r2SCAN+rVV10 with HSE06 band edges gives O_{P} in As1 P1 Rb2 Zn2 (P-6m2) (remark: further charges may be stable) a number of singly occupied orbitals in the +1 charge state of 0.00 and a number of singly occupied orbitals in the 0 charge state of 1.
r2SCAN with HSE06 band edges gives Mg on Y's site in Rb2TbYO4 (P-3m1) a number of singly occupied orbitals in the +1 charge state of 0.00, a number of singly occupied orbitals in the 0 charge state of 1 and a number of singly occupied orbitals in the -1 charge state of 0.00.